Crystal & Space group & Method & Result \\
\hline
Pb6S5Se & P-3m1 & MACE-MPA-0 (machine-learned potential) & cell volume V 332.9 Å³; number of atoms in the cell 12 \\
Ca2HgGe & I4/mmm & LDA & cell volume V (Z = 2) 186.5 Å³; volume per atom 23.31 Å³ \\
NiPtBa2O6 & Fm-3m & r²SCAN-L & cell volume V 524.9 Å³; number of formula units Z 4; volume per atom 13.12 Å³ \\
Ga2Ag2SSe3 & R3m & rVV10 & cell volume V (hexagonal axes, 24 atoms) 573.7 Å³ \\
Zr2Se & P4/nmm & vdW-DF3-opt1 & cell volume V 125.2 Å³; number of formula units Z 2 \\
CrAu3 & Pm-3m & r2SCAN & cell volume V 68.39 Å³; number of formula units Z 1 \\
Tl2PdBr6 & Fm-3m & rMS-RPBEl & cell volume V (36 atoms) 1268 Å³ \\
Ge3SnSi2N8 & Pm & LDA & cell volume V 167.5 Å³; number of formula units Z 1; volume per atom 11.96 Å³ \\